Calculations on rhombohedral CdAlPS [R3m, no. 160] with PBEsol yield a computed minimum direct energy gap of 1.787 eV.